First-principles data

When a ZrN(100) contact to 1L-ZrNCl is calculated with r2SCAN+rVV10 with HSE06 band edges (remark: this method failed a lab check: a barrier's change between two contacts, against spectra), the electron barrier height is -0.169 eV and the hole barrier height is 3.05 eV.

We ran r2SCAN+rVV10 with HSE06 band edges on Im-3m Nb(110) on Cmc21 Al4CO4(010) (remark: this method failed a lab check: a barrier's change between two metals on one substrate) and found that its electron barrier height is 1.57 eV and its hole barrier height is 3.64 eV.

When CeO₂(111) covered by Mo(110) is calculated with r2SCAN+rVV10 with HSE06 band edges, the electron barrier height is 0.73 eV.

We ran r2SCAN+rVV10 with HSE06 band edges on Rh(110) deposited on CuAlS₂(110) (remark: this method failed a lab check: a barrier's change between two metals on one substrate) and found that its electron barrier height is 1.74 eV and its hole barrier height is 1.40 eV.